Calculated properties

With r2SCAN meta-GGA, we obtain for ordered Sn0.6Ge0.4 (space group P-3) a volume of the conventional unit cell (80 atoms) of 2419 Å³ and a volume per atom of 30.24 Å³.
Calculations on AuF8Rb5 (space group I-4) with r2SCAN meta-GGA yield a volume of the conventional unit cell of 571.5 Å³ and a number of atoms in the cell of 28.
With r2SCAN+rVV10, we obtain for N4O4 (space group P21/c) a volume of the conventional unit cell (16 atoms) of 231.5 Å³.
Calculations on CaInTl (space group P63mc) with r2SCAN meta-GGA yield a volume of the conventional unit cell of 166.7 Å³ and a number of formula units Z of 2.
Calculations on B12Cu6O25 (space group C2) with r2SCANh yield a volume of the conventional unit cell of 738.7 Å³ and a number of atoms in the cell of 86.
With DFT (PBEsol), we obtain for chalcopyrite AgGaSe2 (space group I-42d) a volume of the conventional unit cell of 388.8 Å³, a number of formula units Z of 4 and a volume per atom of 24.30 Å³.
With BLYP, we obtain for rock-salt CHf a volume of the conventional unit cell (8 atoms) of 103.7 Å³.
With HSE03, we obtain for BGd2 (space group R-3m) a volume of the conventional unit cell (hexagonal axes, 9 atoms) of 232.6 Å³.
With GFN1-xTB (tight binding), we obtain for BiTe (space group P63/mmc) a volume of the conventional unit cell (4 atoms) of 154.9 Å³.
With DFT (PBE), we obtain for Na2SO4 (space group Cmcm) a volume of the conventional unit cell of 365.9 Å³ and a number of formula units Z of 4.
With MACE-MPA-0 (machine-learned potential), we obtain for NbO4Ti (space group I-4m2) a volume of the conventional unit cell of 150.1 Å³ and a number of atoms in the cell of 12.
Calculations on Al3AsGaN2P (space group Pm) with rMS-RPBEl yield a volume of the conventional unit cell (8 atoms) of 125.6 Å³.